{"compound": "orthorhombic As3 Cr1 Fe3", "space_group": "#62", "method": "r²SCAN+rVV10", "magnetic moment per formula unit [μB]": 0.00}
{"compound": "tetragonal thallium(III) arsenate (TlAsO₄)", "space_group": "#82", "method": "r²SCAN", "magnetic moment per formula unit [μB]": 0.00}
{"compound": "triclinic Ca1 Nb1 O6 V1", "space_group": "#1", "method": "GGA-PBEsol", "magnetic moment per formula unit [μB]": 0.00}
{"compound": "hexagonal O13 Pb3 Si3 Th2", "space_group": "#173", "method": "r²SCAN", "magnetic moment per formula unit [μB]": 0.00}
{"compound": "tetragonal Al4 Eu1", "space_group": "#139", "method": "rev-vdW-DF2+U", "magnetic moment per formula unit [μB]": 7.07}
{"compound": "rhombohedral Ca4 S3", "space_group": "#166", "method": "optB86b-vdW", "magnetic moment per formula unit [μB]": 0.00}
{"compound": "W5Fe", "space_group": "P4/mmm", "method": "TM", "remark": "another spin order may be lower", "magnetic moment per formula unit [μB]": 2.20}
{"compound": "monoclinic B1 O8 P1 Pb4", "space_group": "#14", "method": "r²SCAN+rVV10", "magnetic moment per formula unit [μB]": 0.00}
{"compound": "orthorhombic Co2 Cu1 Sc6", "space_group": "#71", "method": "r²SCAN", "magnetic moment per formula unit [μB]": 0.00}
{"compound": "tetragonal O4 Sr5", "space_group": "#87", "method": "r²SCAN", "magnetic moment per formula unit [μB]": 0.00}
{"compound": "cubic Cu1 Li1", "space_group": "#221", "method": "r²SCAN", "magnetic moment per formula unit [μB]": 0.00}
{"compound": "tetragonal Ca3 O4 Y1", "space_group": "#139", "method": "HSE06", "magnetic moment per formula unit [μB]": 0.00}
{"compound": "tetragonal Al1 Bi2 In1", "space_group": "#122", "method": "r²SCAN+rVV10", "magnetic moment per formula unit [μB]": 0.00}
{"compound": "orthorhombic As1 In3 Se3", "space_group": "#25", "method": "r²SCANh", "magnetic moment per formula unit [μB]": 0.00}
{"compound": "cubic O19 Sr4 Ta6", "space_group": "#197", "method": "r²SCAN+rVV10", "magnetic moment per formula unit [μB]": 0.00}
{"compound": "rhombohedral Fe1 Mg2 O6 W1", "space_group": "#155", "method": "r²SCAN+U", "remark": "the magnetic order is undecided", "magnetic moment per formula unit [μB]": 4.0}
{"compound": "Fe4PtPd", "space_group": "P2/m", "method": "GGA-PBEsol", "remark": "another spin order may be lower", "magnetic moment per formula unit [μB]": 11.34}
{"compound": "tetragonal Co1 Mn1 Pt2", "space_group": "#139", "method": "r²SCAN-L", "remark": "not the ground state", "magnetic moment per formula unit [μB]": 5.85}
{"compound": "orthorhombic O7 Si2 Sr1 Ti1", "space_group": "#63", "method": "r²SCAN", "magnetic moment per formula unit [μB]": 0.00}
{"compound": "rhombohedral Se1 Sn2 Te2", "space_group": "#166", "method": "r²SCAN", "magnetic moment per formula unit [μB]": 0.00}
{"compound": "trigonal Co9 Pd5", "space_group": "#156", "method": "GGA-PBEsol", "remark": "another spin order may be lower", "magnetic moment per formula unit [μB]": 17.15}
{"compound": "ScGaO3", "space_group": "C2/m", "method": "HSE06", "magnetic moment per formula unit [μB]": 0.00}
{"compound": "Li3V4O12", "space_group": "P-1", "method": "r²SCAN+rVV10", "magnetic moment per formula unit [μB]": 0.00}
{"compound": "tetragonal Al1 Ge2 Ru2", "space_group": "#139", "method": "r²SCAN", "magnetic moment per formula unit [μB]": 1.0}
{"compound": "defect chalcopyrite manganese gallium selenide", "method": "PBEsol+SOC", "remark": "other calculations of this phase find no net moment", "magnetic moment per formula unit [μB]": 5.00}
{"compound": "tetragonal Au1 Pt1 Ti1", "space_group": "#129", "method": "r²SCAN", "magnetic moment per formula unit [μB]": 0.00}
{"compound": "Pb2ZnF6", "space_group": "I4/mmm", "method": "HSE06", "magnetic moment per formula unit [μB]": 0.00}
{"compound": "NiIrO4", "space_group": "Cmmm", "method": "r²SCAN", "magnetic moment per formula unit [μB]": 0.00}
{"compound": "orthorhombic Cd1 Cr1 F5 K1", "space_group": "#47", "method": "r²SCAN+U", "magnetic moment per formula unit [μB]": 0.00}
{"compound": "monoclinic Mn2 Sb4 Zn3", "space_group": "#4", "method": "r²SCAN+rVV10", "remark": "the magnetic order is undecided", "magnetic moment per formula unit [μB]": 7.48}
{"compound": "SrLaMgTaO6", "space_group": "Pc", "method": "r²SCAN", "magnetic moment per formula unit [μB]": 0.00}
{"compound": "orthorhombic Ag1 Ca6 Si2", "space_group": "#71", "method": "r²SCAN", "magnetic moment per formula unit [μB]": 0.43}